DFT results

Compound, Space group, Method, Result
In2Ir2CoFeTi2, P-4m2, r²SCAN, In quadrupolar coupling constant C_Q (absolute value) 21.1 MHz; frequency of the uppermost In NQR line 3.44 MHz
Ba4As2O, Cmce, r2SCAN+rVV10, O quadrupolar coupling constant C_Q (absolute value) 2.94 MHz; frequency of the uppermost O NQR line 0.881 MHz
C12H12Br2Cl2CuN2, P-1, r2SCAN+rVV10, Cu quadrupolar coupling constant C_Q (absolute value) 18.7 MHz; frequency of the uppermost Cu NQR line 9.36 MHz; V_zz at the Br nucleus 28.9 ×10²¹ V/m²; η_Q(Br) 0.29; Br quadrupolar coupling constant C_Q (absolute value) 216 MHz; frequency of the uppermost Br NQR line 109 MHz
Ta2Y2GeSi, P4mm, r²SCAN, Ge quadrupolar coupling constant C_Q (absolute value) 0.806 MHz; frequency of the uppermost Ge NQR line 0.134 MHz; V_zz at the Si nucleus -0.17 ×10²¹ V/m²; η_Q(Si) 0.00
Ba2MgGa3Sn4, P-4m2, r²SCAN, Mg quadrupolar coupling constant C_Q (absolute value) 1.21 MHz; frequency of the uppermost Mg NQR line 0.362 MHz
LaPt2AlSi, P4/nmm, r²SCAN, Al quadrupolar coupling constant C_Q (absolute value) 1.30 MHz; frequency of the uppermost Al NQR line 0.391 MHz; V_zz at the Si nucleus -0.70 ×10²¹ V/m²; η_Q(Si) 0.00
AuPdSr, Imma, r²SCAN, Pd quadrupolar coupling constant C_Q (absolute value) 176 MHz; frequency of the uppermost Pd NQR line 52.7 MHz
C16H8F2N2O2, P21/c, r2SCAN+rVV10, N quadrupolar coupling constant C_Q (absolute value) 3.52 MHz; frequency of the uppermost N NQR line 2.98 MHz; V_zz at the F nucleus 27.4 ×10²¹ V/m²; η_Q(F) 0.12
SrGdCuTe3, Cmcm, r2SCAN+rVV10, Gd quadrupolar coupling constant C_Q (absolute value) 32.8 MHz; frequency of the uppermost Gd NQR line 17.0 MHz; V_zz at the Cu nucleus 0.66 ×10²¹ V/m²; η_Q(Cu) 0.95; Cu quadrupolar coupling constant C_Q (absolute value) 3.50 MHz; frequency of the uppermost Cu NQR line 1.99 MHz
Na2BiCl6, C2/m, r2SCAN+rVV10, Bi quadrupolar coupling constant C_Q (absolute value) 45.3 MHz; frequency of the uppermost Bi NQR line 7.39 MHz
AlZnTi, P-6m2, r²SCAN, Zn quadrupolar coupling constant C_Q (absolute value) 10.4 MHz; frequency of the uppermost Zn NQR line 3.12 MHz; V_zz at the Al nucleus 1.63 ×10²¹ V/m²; η_Q(Al) 0.00; Al quadrupolar coupling constant C_Q (absolute value) 5.79 MHz; frequency of the uppermost Al NQR line 1.74 MHz
Bi2Ag2CaSr, P-3m1, r2SCAN+rVV10, Ca quadrupolar coupling constant C_Q (absolute value) 0.313 MHz; frequency of the uppermost Ca NQR line 0.067 MHz; V_zz at the Ag nucleus 11.3 ×10²¹ V/m²; η_Q(Ag) 0.00; V_zz at the Bi nucleus -26.3 ×10²¹ V/m²; η_Q(Bi) 0.00
Pd7InAs2, I4/mmm, r²SCAN, As quadrupolar coupling constant C_Q (absolute value) 13.6 MHz; frequency of the uppermost As NQR line 6.81 MHz
Sr4Al6MoO16, I-4m2, r²SCAN, Mo quadrupolar coupling constant C_Q (absolute value) 1.35 MHz; frequency of the uppermost Mo NQR line 0.404 MHz
C13H14BrNO, P-1, r2SCAN+rVV10, N quadrupolar coupling constant C_Q (absolute value) 2.73 MHz; frequency of the uppermost N NQR line 2.46 MHz; V_zz at the Br nucleus 72.0 ×10²¹ V/m²; η_Q(Br) 0.09; Br quadrupolar coupling constant C_Q (absolute value) 537 MHz; frequency of the uppermost Br NQR line 269 MHz
Sr2GaO3Br, P4/nmm, r2SCAN+rVV10, Br quadrupolar coupling constant C_Q (absolute value) 15.7 MHz; frequency of the uppermost Br NQR line 7.84 MHz